{"formula": "BaYSe2F", "sg": "P4/mmm", "case": "p-type transport", "xc": "HSE06 + SOC", "Seebeck coefficient at 900 K and a carrier concentration of 1e+18 cm⁻³ [μV/K]": 615, "Seebeck coefficient at 900 K and a carrier concentration of 1e+19 cm⁻³ [μV/K]": 419, "Seebeck coefficient at 900 K and a carrier concentration of 1e+20 cm⁻³ [μV/K]": 240, "Seebeck coefficient at 900 K and a carrier concentration of 1e+21 cm⁻³ [μV/K]": 128}
{"formula": "Rb2CuTaSe4", "sg": "Fddd", "case": "Co on Ta's site", "xc": "hybrid DFT (HSE06)", "(0/+1) CTL above the VBM [eV]": 0.02, "(0/+1) CTL below the CBM [eV]": 2.88, "(−1/0) CTL above the VBM [eV]": 0.81, "(−1/0) CTL below the CBM [eV]": 2.10, "(−2/−1) CTL above the VBM [eV]": 1.99, "(−2/−1) CTL below the CBM [eV]": 0.91}
{"formula": "ScZnIn", "sg": "P63mc", "xc": "vdW-DF2", "D(E) averaged from about 0.4 eV below to about 0.4 eV above E_F [states/eV per atom]": 0.355}
{"formula": "SbBr3", "sg": "R-3", "xc": "r2SCAN+rVV10", "bulk modulus K [GPa]": 7}